Computed values

## KAuBr3 [C2/m]
r2SCAN+rVV10 with independent particles and HSE06's gap results
remark: on HSE06's gap
theoretical maximum solar cell efficiency for a film 30 nm thick: 19.9 %
α(589 nm): 32.43 per μm